Simulation summary

Crystal	Symmetry	Functional	Result
NaMnO$_3$ (sodium manganese oxide)	P1	r²SCAN+rVV10	conventional cell volume 350.1 Å³; number of atoms in the cell 30
CuNO$_3$	R$\bar{3}$c	HSE06	unit cell volume (hexagonal axes, Z = 6) 323.9 Å³; volume per atom 10.80 Å³
WRu$_3$Ge$_4$ (tungsten ruthenium germanide)	R3	MACE-MPA-0 (machine-learned potential)	conventional cell volume (hexagonal axes, 24 atoms) 352.9 Å³
V$_2$AlAs$_3$ (vanadium aluminum arsenide)	Amm2	r²SCAN+rVV10	cell volume V 2870 Å³; number of formula units Z 26
SrGa4	I4/mmm	r2SCAN	unit cell volume 209.3 Å³; number of formula units Z 2
intermetallic Mg$_6$RhGa$_{12}$	R$\bar{3}$	r2SCAN	volume of the unit cell (hexagonal axes) 1024 Å³; number of atoms in the cell 57; volume per atom 17.97 Å³
In$_7$PAs$_6$	R3m	GFN1-xTB (tight binding)	conventional cell volume (hexagonal axes, Z = 3) 1170 Å³; volume per atom 27.86 Å³
intermetallic Nb$_2$Ru	Fmmm	r2SCAN	unit cell volume (12 atoms) 198.5 Å³
alpha-NaFeO$_2$	R$\bar{3}$m	r²SCANh	cell volume V (hexagonal axes) 125.8 Å³; number of formula units Z 3
fluorite-type LaH$_2$	Fm$\bar{3}$m	rev-vdW-DF2	conventional cell volume (Z = 4) 178.8 Å³
BaYCu$_2$Ge$_2$ (barium yttrium copper germanide)	P$\bar{3}$m1	PBEsol	cell volume V (Z = 1) 128.6 Å³
intermetallic Ni$_3$In$_2$Bi	P$\bar{6}$m2	SevenNet-0 (machine-learned potential)	unit cell volume 110.2 Å³; number of formula units Z 1; volume per atom 18.36 Å³